Calculated properties

[HSE] 2H-WS2 (space group P63/mmc), O on S's site next to a vacancy of W (remark: O_S–v_W(-3) may not be converged; v_W(-3) may not be converged): E_bind (> 0 is attractive) for (O_{S}-Vac_{W})³⁻ formed from O_{S}⁰ + Vac_{W}³⁻ = 0.54 eV